Calculated properties

Formula, Space group, Functional, Result
orthorhombic HfTa3Si4, #25, LDA, volume of the conventional unit cell (Z = 1) 126.2 Å³; volume per atom 15.78 Å³
rhombohedral GaP, #166, LDA, unit cell volume (hexagonal axes) 236.2 Å³; number of atoms in the cell 12
Pt2CuIn, P4/mmm, PET-OMat-S (machine-learned potential), cell volume (4 atoms) 63.33 Å³
monoclinic AgCd2GaSe4, #6, PET-MAD-S 1.6 (machine-learned potential), cell volume V (Z = 1) 217.8 Å³
cubic ZnSe2, #225, LDA, volume of the unit cell (12 atoms) 249.6 Å³; volume per atom 20.80 Å³
monoclinic PdGa2Br8, #12, r2SCAN+rVV10, conventional cell volume (22 atoms) 681.6 Å³; volume per atom 30.98 Å³
orthorhombic Pb2HgSe2Te, #71, r2SCAN, unit-cell volume (Z = 2) 349.8 Å³; volume per atom 29.15 Å³
rhombohedral SiPF7, #160, r2SCAN+rVV10, "cell volume (hexagonal axes, 27 atoms) 433.4 Å³; volume per atom 16.05 Å³"